First-principles data

Crystal; Symmetry; System; Theory; Remark; Result
CsSrHg4; P6/mmm; -; r2SCAN with the coupling to phonons; -; electronic heat capacity coefficient γel (r2SCAN functional) 12.95 mJ/(mol K²)
MgPt2; I41/amd; -; DFT (r2SCAN); -; "hyperbolic spectral bandwidth Δ(ħω) 0.00 eV; average interband ε₂ between 800 and 2500 nm 53"
GaY2Zn; P4/mmm; -; DFT (r2SCAN); -; "per-atom electron population of the occupied Y(4d) states 2.3; centre of gravity of the occupied Y 4d states with respect to the Fermi energy -1.88 eV; per-atom electron population of the occupied Zn(3d) states 9.9; centre of gravity of the occupied Zn 3d states with respect to the Fermi energy -7.23 eV; per-atom electron population of the occupied Ga(4s) states 1.2; centre of gravity of the occupied Ga 4s states with respect to the Fermi energy -6.32 eV"
PRuS; P2_1/c; 300 K; DFT (r2SCAN); -; "Λ_median of heat-carrying phonons 110 nm; median phonon group velocity (heat-carrying modes) 4.2 km/s; median lifetime of heat-carrying phonons 23 ps"
C12H34Cl2N2O2; P-1; -; r2SCAN+rVV10; -; V/N 8.2 Å^3/atom
As2O6Sr; P-31m; -; DFT (r2SCAN); -; total magnetic moment per atom 0.00 μ_B/atom
Ag2Pd; P-3m1; at the lattice parameters of PdZn2; DFT (LDA); -; lowest optical phonon frequency at Γ (imaginary shown as negative) 129.5 1/cm
cubic O3Sc2; Ia-3; (V_Sc + H_i) complex; hybrid DFT (HSE06); the host may rearrange around v_Sc–H_i(+1); "(+/0) charge transition level above the VBM 1.47 eV; donor ionization energy (+/0) 4.23 eV"
FeKS3Ta; P2_1/m; -; DFT (r2SCAN); -; V/N 20.6 Å^3/atom
GdNiSi2; Cmcm; -; DFT (r2SCAN); -; "EFG tensor eigenvalue Vzz for Gd 6.55 ×10²¹ V/m²; EFG asymmetry parameter η at the Gd site 0.40; absolute value of eQV_zz/h at the gadolinium nucleus 201 MHz; highest Gd NQR frequency 103 MHz; EFG tensor eigenvalue Vzz for Ni -0.66 ×10²¹ V/m²; EFG asymmetry parameter η at the Ni site 0.81"
LuSbO4; C2/m; -; DFT (PBEsol); -; V/N 14.8 Å^3/atom
Cd4Cl12CsRb3; Pm; -; hybrid DFT (HSE06); -; "computed minimum direct energy gap 3.49 eV; bandgap calculated with spin–orbit coupling (SOC) 3.48 eV"